At the DFT-r2SCAN level, Ca2Fe2Si2N (C2/m, no. 12) shows a mean Bader charge (Ca) of 1.39 e, a mean Bader charge (Fe) of 0.17 e, a mean Bader charge (Si) of -0.79 e and a mean Bader charge (N) of -1.53 e. At the DFT-r2SCAN level, SrZn2In (Pmma, no. 51) shows a mean Bader charge (Sr) of 1.31 e, a mean Bader charge (Zn) of -0.29 e and a mean Bader charge (In) of -0.73 e.